{"formula": "CeGa", "sg": "R-3m", "xc": "DFT-LDA", "remark": "doubtful: it includes the strain energy of another functional's geometry", "relative energy vs. the Cmcm polymorph [meV/atom]": 98.54}